Simulation summary

Within r2SCAN, AlIrU in P-62m, No. 189 is found to have a density of 13.33 g/cm³, an energy above competing phases of -76 meV/atom, a cohesive energy of 6.20 eV/atom and a states at Fermi level of 0.76 per eV per atom. CoGeMo2Se6 in P21/c was studied in r2SCAN+rVV10, where its density equals 6.67 g/cm³, its energy above competing phases equals 61 meV/atom and its cohesive energy equals 4.25 eV/atom. Al5Mn6Ti in Immm, No. 71 was studied in r2SCAN, where its density equals 4.98 g/cm³. Within r2SCAN, LaO2 in I4/mmm, No. 139 is found to have a density of 6.933 g/cm³, a mean distance to the nearest neighbour of 2.144 Å, a lattice constant a of 3.465 Å, a lattice constant c of 6.819 Å and a mean distance from the O site to its first shell of neighbours of 2.014 Å.